- NiPtGe2 (P2_1/m): r2SCAN elastic constant (C11) 237 GPa, elastic constant (C12) 138 GPa, elastic constant (C13) 123 GPa, elastic constant (C22) 215 GPa, elastic constant (C23) 111 GPa, elastic constant (C33) 204 GPa